formula, space group, case, theory, result
BeMg₂S₃, Cmc2₁, P substitutional on S, "the study of a defect (r²SCAN, along one configuration coordinate)", room-temperature width of the acceptor's emission band 0.45 eV; defect's Huang-Rhys factor 10.9
Cu15TaNb4S20, P-42m, Zr on Nb's site, "the study of a defect (r²SCAN, along one configuration coordinate)", room-temperature width of the acceptor's emission band 0.06 eV